Calculated properties

Task: estimate the r2SCAN result for VO₂F (#144).
Answer: mean atomic volume 12.2 Å^3/atom